{"compound": "BiSb3Te6", "space_group": "Pm", "method": "SCAN+rVV10", "formation enthalpy [eV/atom]": -0.11}
{"compound": "PoO2", "space_group": "Fm-3m", "method": "r2SCAN", "average QTAIM charge of Po [e]": 2.47, "average QTAIM charge of O [e]": -1.24}
{"compound": "Sc3HgO", "space_group": "Pm-3m", "method": "r2SCAN", "calculated E_gap with SO coupling [eV]": 0.00}
{"compound": "SrRuFeP2", "space_group": "I-4m2", "method": "HSEsol", "calculated Eg [eV]": 0.00}
{"compound": "Li6CoO4", "space_group": "P4_2/nmc", "system": "Mn dopant on a Li site (site 2 of 2), 4.17% Mn", "method": "HSE06", "a-axis length [Å]": 6.552, "lattice constant c [Å]": 4.632, "relative change in mean atomic volume [%]": 2.110}
{"compound": "Ba6RhTe2I3", "space_group": "C2/m", "method": "HSE06", "calculated band gap in one spin channel [eV]": 1.65}
{"compound": "Ga2SiGeO6", "space_group": "P31m", "method": "PBEsol", "calculated smallest valence-to-conduction band gap at the same k-point [eV]": 3.034}
{"compound": "RbZnAuTe2", "space_group": "Pbcm", "system": "temperature: 300", "method": "Boltzmann equation in PET-MAD, on a structure that the potential relaxed and DFT didn't", "average lattice thermal conductivity at 300 K from the Boltzmann transport equation with a machine-learned potential [W/mK]": 0.38, "largest principal value of the lattice thermal conductivity tensor at 300 K (machine learning interatomic potential, phonon BTE) [W/mK]": 0.50, "phonon thermal conductivity κph in the direction where it is lowest, from the Boltzmann equation with an ML potential at 300 K [W/mK]": 0.21, "κL anisotropy (max/min) at 300 K from the phonon BTE with an ML potential": 2.43, "average lattice thermal conductivity without isotope scattering at 300 K from the Boltzmann transport equation with a machine-learned interatomic potential [W/mK]": 0.39, "mean relative phonon linewidth at 300 K (BTE, machine-learning potential) [%]": 6.79}
{"compound": "Ba3SnS5", "space_group": "I4/mcm", "method": "HSE06", "ε_inf": 4.98, "optical index n": 2.23, "n_max − n_min": 0.049, "sub-bandgap reflectance": 0.145, "electronic polarizability [Å³ per formula unit]": 34.6}
{"compound": "Ba3Mg2Zn4", "space_group": "C2/m", "method": "r2SCAN", "ε2^inter(3 eV)": 5.1, "ε2^inter(5 eV)": 3.4}
{"compound": "Na2Cu(CO3)2·3H2O", "space_group": "P2_1/c", "method": "r2SCAN+U+rVV10", "calculated Eg^dir [eV]": 2.53}
{"compound": "Na3Pd3In2", "space_group": "P-62m", "method": "r2SCAN", "unscreened Drude plasma energy [eV]": 4.61, "lowest principal unscreened plasma frequency [eV]": 4.17, "lowest-energy plasmon [eV]": 9.06, "−ε′/ε″ (633 nm)": 0.18, "solar-weighted absorptance of an optically thick sample [%]": 38, "T_vis of a 10 nm film [%]": 35}